DFT results

According to DFT (PBE), MgZnGe2O6 (R3) has a unit-cell volume (hexagonal axes, 30 atoms) of 297.8 Å³.
At the PET-OMat-S (machine-learned potential) level, Sc4NiPt2Cu (R-3m) shows a cell volume (hexagonal axes, Z = 3) of 415.3 Å³.
According to SevenNet-0 (machine-learned potential), SrPb3 (Pm-3m) has a cell volume V of 128.1 Å³ and a number of atoms in the cell of 4.
According to r²SCAN+U, Tl2VO4 (P21/m) has a unit cell volume (Z = 4) of 466.2 Å³.
At the r²SCAN+rVV10 level, LaAgSnSe3 (P21/m) shows a cell volume V (Z = 2) of 321.1 Å³.
At the PET-OMAD-S+D3(BJ) (machine-learned potential) level, MgCdCl2Br2 (Cm) shows a unit cell volume (12 atoms) of 289.7 Å³.
At the DFT (r2SCAN) level, lutetium monosilicide (LuSi) (Pnma) shows a cell volume of 158.5 Å³ and a number of formula units Z of 4.
At the DFT (r2SCAN) level, SrAu (Cmcm) shows a conventional cell volume of 235.7 Å³ and a number of atoms in the cell of 8.